Calculated properties

r²SCAN on a learned potential's paths gives Ni vacancy hopping in dinickel boride (space group No. 140) (path: the easiest that leads in all three directions) an Em (3D) of 1.45 eV.
r²SCAN on a learned potential's paths predicts that Mg vacancy hopping in magnesium sesquicarbide (space group No. 12) (ion charge: 2, path: the easiest that leads in all three directions) has an Em (3D) of 1.05 eV.